DFT results

1. zirconium titanium oxide ZrTi$_3$O$_8$ (C222): LDA unit cell volume 283.6 Å³, number of formula units Z 2
2. cesium silver manganese oxide CsAgMnO$_3$ (Cmcm): PBE+U unit cell volume (Z = 4) 389.8 Å³
3. manganese vanadium telluride MnV$_5$Te$_6$ (P$\bar{3}$1m): r²SCAN+rVV10 unit cell volume 275.3 Å³, number of atoms in the cell 12
4. HP1-SiS$_2$: PET-OMat-S+D3(BJ) (machine-learned potential) unit cell volume (Z = 4) 267.4 Å³, volume per atom 22.28 Å³
5. Po (P3$_2$21): SCAN+rVV10 (remark: doubtful: it relaxed to a cell whose proportions differ from the given one's by over 8%) unit cell volume 106.0 Å³, number of atoms in the cell 3
6. Fe$_4$Li$_5$Si$_6$O$_{20}$ (P1): r²SCAN+U unit cell volume (35 atoms) 417.2 Å³
7. SnSi3O8 (C2/m): rigid-ion Morse (force field) unit cell volume 220.1 Å³, number of formula units Z 2
8. GeHfN$_2$O (Cm): PBE unit cell volume 322.2 Å³, number of formula units Z 4